Simulation summary

r2SCAN meta-GGA run on Zn₄HfSc (space group F4̄3m) finished: plasma frequency ω_p = 4.16 eV, Fermi velocity v_F (rms) = 4.60 ×10⁵ m/s, ρλ = 14.2 ×10⁻¹⁶ Ω m², spin polarization P of the electric current = -1 %
r2SCAN meta-GGA run on TiInSe₂ (space group P6̄m2) finished: orbital-resolved DOS at E_F for In 5s (eV⁻¹ per In atom) = 0.17, orbital-resolved DOS at E_F for In 5p (eV⁻¹ per In atom) = 0.31, orbital-resolved DOS at E_F for Ti 3d (eV⁻¹ per Ti atom) = 1.27, orbital-resolved DOS at E_F for Se 4p (eV⁻¹ per Se atom) = 0.11
r2SCAN meta-GGA run on In₃AgCa₄ (space group P4/mmm) finished: optical absorption per unit volume of a small spherical particle in water between 400 and 700 nm = 30 μm²/μm³, optical absorption per unit volume of a small spherical particle in water between 700 and 1350 nm = 5.7 μm²/μm³
PBEsol+DMFT at 600 K with a fixed double counting run on Ti₂CdY₂S₇ (space group C2/m), double counting: fixed, bands: pbesol, kelvin: 600 finished: smaller of the magnetic-ion shares of the valence and conduction band edge states in DMFT, taken as 0 when no gap exists or a wide band sets it = 0.00 %
GGA-PBEsol run on Mg₃PCl₃ (space group Pm) finished: lowest optical-branch frequency at the BZ center (negative for an imaginary mode) = 59.30 cm^-1, mean high-frequency relative permittivity = 3.431, isotropically averaged refractive index n(λ → ∞) = 1.852
r2SCAN meta-GGA run on Ruddlesden-Popper ZrBa₂O₄(100) surface (space group I4/mmm), d_slab = 4.2 Å finished: E_vac − E_CBM = 0.72 eV
r2SCAN meta-GGA run on TaZr₄C₄ (space group I4/m) finished: formation energy from the elements = -0.86 eV/atom
r2SCAN meta-GGA run on Zn₂Rh₄FeSi (space group P4/mmm) finished: ε_1 at 633 nm = 6.3, optical dielectric constant (imaginary part, 633 nm) = 24